First-principles data

- LiMn3(HSeO3)6(SeO3)2 [R-3], at 300 K: r2SCAN+U lattice thermal conductivity (a) 1.4 W/(m K), lattice thermal conductivity (b) 1.4 W/(m K)
- In2AsP [P-4m2], at 300 K: r2SCAN+rVV10 lattice thermal conductivity (a) 39 W/(m K), lattice thermal conductivity (b) 39 W/(m K), lattice thermal conductivity (c) 36 W/(m K)
- In2Te2S [Imm2], at 300 K: r2SCAN+rVV10 lattice thermal conductivity (a) 4.5 W/(m K), lattice thermal conductivity (b) 2.6 W/(m K), lattice thermal conductivity (c) 1.7 W/(m K)
- monoclinic yttrium bismuth oxide (Y3BiO3) [C2/m], at 300 K: r²SCAN lattice thermal conductivity 2.0 W/(m K), isotopically pure lattice thermal conductivity 2.0 W/(m K), lattice thermal conductivity in 100 nm grains 1.5 W/(m K), lattice thermal diffusivity 1.1 mm²/s, isochoric heat capacity 1.91 MJ/(m³ K), heat capacity weighted anharmonic linewidth percent of frequency 4.2
- monoclinic tantalum chloride (TaCl4) [C2/m], at 600 K: r2SCAN+rVV10 lattice thermal conductivity (a) 0.37 W/(m K), lattice thermal conductivity (b) 3.6 W/(m K), lattice thermal conductivity (c) 0.41 W/(m K)
- rhombohedral Fe2Li3O12P3, at 600 K: r2SCAN+U lattice thermal conductivity 1.9 W/(m K), isotopically pure lattice thermal conductivity 1.9 W/(m K), lattice thermal conductivity in 100 nm grains 1.7 W/(m K), lattice thermal diffusivity 0.59 mm²/s, isochoric heat capacity 3.19 MJ/(m³ K), heat capacity weighted anharmonic linewidth percent of frequency 6.8
- rhombohedral CdIn4P4Se [R3m], at 600 K: r2SCAN+rVV10 lattice thermal conductivity 5.1 W/(m K), isotopically pure lattice thermal conductivity 5.2 W/(m K), lattice thermal conductivity in 100 nm grains 3.1 W/(m K), lattice thermal diffusivity 3.3 mm²/s, isochoric heat capacity 1.56 MJ/(m³ K), heat capacity weighted anharmonic linewidth percent of frequency 2.1
- monoclinic B2Ca2MgO6 [C2/m], at 300 K: r²SCAN lattice thermal conductivity (a) 4.0 W/(m K), lattice thermal conductivity (b) 4.1 W/(m K), lattice thermal conductivity (c) 3.6 W/(m K)
- orthorhombic copper manganese vanadium sulfide (CuMnVS4) [Imma], at 300 K: r²SCAN (remark: metallic, and in good metals electrons carry most of the heat; the lattice part leaves out scattering by electrons, so may be too high) lattice thermal conductivity (a) 6.2 W/(m K), lattice thermal conductivity (b) 6.5 W/(m K), lattice thermal conductivity (c) 7.5 W/(m K)
- rhombohedral La3O3S [R-3], at 600 K: r²SCAN lattice thermal conductivity 4.1 W/(m K), isotopically pure lattice thermal conductivity 4.1 W/(m K), lattice thermal conductivity in 100 nm grains 2.8 W/(m K), lattice thermal diffusivity 2.1 mm²/s, isochoric heat capacity 1.90 MJ/(m³ K), heat capacity weighted anharmonic linewidth percent of frequency 4.4
- monoclinic strontium magnesium ruthenium oxide (Sr6MgRu2O12) [C2/m], at 300 K: r²SCAN lattice thermal conductivity (a) 3.2 W/(m K), lattice thermal conductivity (b) 3.7 W/(m K), lattice thermal conductivity (c) 3.4 W/(m K)
- trigonal Li2Nb2S3Se [P3m1], at 300 K: r²SCAN lattice thermal conductivity (a) 14 W/(m K), lattice thermal conductivity (b) 14 W/(m K), lattice thermal conductivity (c) 1.3 W/(m K)